Computed values

DFT-r2SCAN predicts that hexagonal AlLiK2H6 [P63mc] has a conventional cell volume (20 atoms) of 244.4 Å³. DFT-PBE gives tetragonal NbTa2C2Si [I4mm] a unit cell volume of 169.9 Å³ and a number of atoms in the cell of 12.